Calculated properties

Q: What does r2SCAN+rVV10 give for C13H18N2O7 [P1]?
A: The shear modulus μ is 6.9 GPa, the Young's modulus (Y) is 18.1 GPa, the ν is 0.31, the crystallographic density D_x is 1.52 g cm⁻³, the incompressibility K is 14.6 GPa and the universal anisotropic index is 3.9.

Task: estimate the r2SCAN+U result for V4TlO10 [P-1].
Answer: shear modulus μ 31.1 GPa, Young's modulus (Y) 80.5 GPa, ν 0.29, crystallographic density D_x 4.62 g cm⁻³, incompressibility K 45.9 GPa and universal anisotropic index 2.8

Q: What does r2SCAN give for ScHfFeCo [F-43m]?
A: The shear modulus μ is 76.3 GPa, the Young's modulus (Y) is 190 GPa, the ν is 0.24, the crystallographic density D_x is 9.12 g cm⁻³, the incompressibility K is 124 GPa and the universal anisotropic index is 0.18.

Task: estimate the r2SCAN+rVV10 result for Au4Ba3P2 [C2/m].
Answer: shear modulus μ 31.5 GPa, Young's modulus (Y) 81.3 GPa, ν 0.29, crystallographic density D_x 8.90 g cm⁻³, incompressibility K 62.9 GPa and universal anisotropic index 0.17

Q: What does r2SCAN give for ScMn2Al10 [Cmcm]?
A: The shear modulus μ is 58.6 GPa, the Young's modulus (Y) is 145 GPa, the ν is 0.24, the crystallographic density D_x is 3.46 g cm⁻³ and the incompressibility K is 92.6 GPa.

Task: estimate the r2SCAN result for NbAl12 [Im-3].
Answer: shear modulus μ 27 GPa and Young's modulus (Y) 74 GPa

Task: estimate the r2SCAN result for GaO (gallium(II) oxide) [Pbca].
Answer: shear modulus μ 49 GPa and Young's modulus (Y) 123 GPa

Q: What does r2SCAN give for Hf2AsP [P6_3/mmc]?
A: The shear modulus μ is 77 GPa and the Young's modulus (Y) is 195 GPa.